First-principles data

| Crystal | System | Theory | Result |
|---|---|---|---|
| 2H delafossite copper(I) gallium oxide | uniaxial strain ∥ [0001]: +1% | PBEsol+D3(BJ) | mean electron mass 0.45 electron masses |
| GeBi₂Te₄/HfNI vdW heterojunction | - | r2SCAN+rVV10 with HSE06 band edges | electron barrier from the lower sheet into the upper -0.789 eV |